When C38H30N2O2 (P-1) is calculated with r²SCAN+rVV10, the nearest-neighbour bond length d(H–O) is 0.98 Å, the nearest-neighbour bond length d(C–H) is 1.08 Å, the first-neighbor distance r(N–N) is 1.26 Å, the first-neighbor distance r(C–C) is 1.38 Å and the nearest-neighbour bond length d(C–O) is 1.43 Å.
When CsTl6Bi2 (P4/mmm) is calculated with r²SCAN+rVV10, the first-neighbor distance r(Bi–Bi) is 3.10 Å, the nearest-neighbour bond length d(Tl–Bi) is 3.25 Å, the first-neighbor distance r(Tl–Tl) is 3.37 Å and the nearest-neighbour bond length d(Cs–Bi) is 4.06 Å.
When K2LiIrCl6 (P-3m1) is calculated with r²SCAN+rVV10, the nearest-neighbour bond length d(Ir–Cl) is 2.36 Å, the nearest-neighbour bond length d(Li–Cl) is 2.50 Å and the nearest-neighbour bond length d(K–Cl) is 3.30 Å.
We ran r²SCAN+rVV10 on Na2HgSnI6 (R3) and found that its nearest-neighbour bond length d(Hg–I) is 2.74 Å, its nearest-neighbour bond length d(Sn–I) is 2.97 Å and its nearest-neighbour bond length d(Na–I) is 3.10 Å.
When TaAu3Po4 (P-43m) is calculated with r²SCAN+rVV10, the nearest-neighbour bond length d(Au–Po) is 2.77 Å and the nearest-neighbour bond length d(Ta–Po) is 2.84 Å.
When C14H17N5 (P-1) is calculated with r²SCAN+rVV10, the nearest-neighbour bond length d(H–N) is 1.02 Å, the nearest-neighbour bond length d(C–H) is 1.08 Å, the nearest-neighbour bond length d(C–N) is 1.31 Å and the first-neighbor distance r(C–C) is 1.38 Å.
We ran r²SCAN+rVV10 on In2Ta3Cl9 (C2/m) and found that its nearest-neighbour bond length d(Ta–Cl) is 2.46 Å and its nearest-neighbour bond length d(In–Cl) is 2.90 Å.
When RbAgAl2Br8 (P-3) is calculated with r²SCAN+rVV10, the nearest-neighbour bond length d(Al–Br) is 2.30 Å, the nearest-neighbour bond length d(Ag–Br) is 2.85 Å and the nearest-neighbour bond length d(Rb–Br) is 3.83 Å.
We ran DFT (r2SCAN) on Na2BaHfF8 (P2/m) and found that its nearest-neighbour bond length d(Hf–F) is 2.01 Å, its nearest-neighbour bond length d(Na–F) is 2.28 Å and its nearest-neighbour bond length d(Ba–F) is 2.54 Å.
When LaRh3Sb (Imma) is calculated with DFT (r2SCAN), the nearest-neighbour bond length d(Rh–Sb) is 2.63 Å and the nearest-neighbour bond length d(La–Rh) is 2.77 Å.
When Co3S8 (R-3) is calculated with DFT (r2SCAN), the first-neighbor distance r(S–S) is 2.07 Å and the nearest-neighbour bond length d(Co–S) is 2.28 Å.
When Fr3PaSe8 (I-42m) is calculated with r²SCAN+rVV10, the first-neighbor distance r(Se–Se) is 2.37 Å, the nearest-neighbour bond length d(Pa–Se) is 2.82 Å and the nearest-neighbour bond length d(Fr–Se) is 3.46 Å.
We ran r²SCAN+U on Co3O3(PO4) (R3m) and found that its nearest-neighbour bond length d(P–O) is 1.52 Å and its nearest-neighbour bond length d(Co–O) is 1.80 Å.
When Mn2Si2O7 (C2/m) is calculated with r²SCAN+U, the nearest-neighbour bond length d(Si–O) is 1.59 Å and the nearest-neighbour bond length d(Mn–O) is 1.88 Å.
When Te2Br (Pnma) is calculated with r²SCAN+rVV10, the first-neighbor distance r(Te–Te) is 2.83 Å and the nearest-neighbour bond length d(Te–Br) is 2.93 Å.
We ran DFT (r2SCAN) on Ba2ScF8 (C2/m) and found that its first-neighbor distance r(F–F) is 1.90 Å, its nearest-neighbour bond length d(Sc–F) is 1.99 Å and its nearest-neighbour bond length d(Ba–F) is 2.64 Å.